Computed values

Within r2SCAN with HSE06 band edges, Ce on Sc's site in ScAlTeO6 [P-31c] is found to have a transition level above valence band (+1/0) of 3.34 eV and a transition level below conduction band (+1/0) of 1.95 eV.
R-3m bismuth telluride (0001) with an Im-3m sodium(111) overlayer was studied in r2SCAN+rVV10, where its shortest distance across equals 2.91 Å.